Calculated properties

PBE+D3 predicts that the Li4GeSiS6(010) surface [Cm, no. 8] (17.7 Å film) (remark: doubtful: it includes the strain energy of another functional's geometry) has a specific surface energy of 0.41 J/m².

PBEsol gives SrLa3Bi2 [Immm] a volume of 33.7 Å³/atom.

r2SCAN gives zinc aluminum telluride (ZnAl2Te4) [I-4, no. 82] a conduction-band effective mass of 0.31 m_e.

PBE0@PBE gives RbTlO2 [R-3m] a calculated minimum direct energy gap of 2.870 eV.

r2SCAN predicts that the Y-Pa-Ir compound Y3Pa2Ir3 [P63/mcm, no. 193] has a Fermi speed of 1.65 10⁵ m/s.

PBEsol predicts that cristobalite-type boron phosphate (-1.5% biaxial strain in the (100) plane) has a lowest zone-centre optic mode frequency (negative when imaginary) of 232.6 1/cm, a directionally averaged lattice thermal conductivity κL at 300 K of 48.49 W/(m·K), a κph(300 K) perpendicular to the c axis of 51.20 W/(m·K), a c-axis κ_lat at 300 K of 43.07 W/(m·K) and an average κL at 300 K (isotopically pure) of 48.72 W/(m·K).

r2SCAN gives the Y-Pt compound YPt5 [F-43m, no. 216] a calculated bandgap energy of 0.00 eV.

PBE gives yttrium nickel iodide (Y6NiI10) [P-1, no. 2] a net spin moment of 0.00 μB per atom.

PBEsol gives ordered In0.5Sc0.5N [R3m, no. 160] a conduction-band effective mass of 0.20 m_e.

the Bethe-Salpeter equation (on r2SCAN's bands) predicts that Ag2InRhF8 [P-1] has an Eb^BSE (lowest singlet exciton) of 2.594 eV, an energy difference ΔE between the lowest bright exciton and the lowest singlet state of 2038 meV, a total oscillator strength per unit volume of the lowest-energy bright exciton of 0.43 per nm³, a lowest bright exciton oscillator strength for optimally polarised light of 1.3 per nm³ and an E(S1) − E(T1) of 601.4 meV.

r2SCAN gives RhNiAl2 [P4/mmm] an electron-phonon resistivity at 300 K of 9.5 uOhm cm.

SevenNet-0 (machine-learned potential) predicts that niobium selenide (Nb2Se5) [I4/mmm, no. 139] has a lowest zone-centre optic mode frequency (negative when imaginary) of -64.04 1/cm.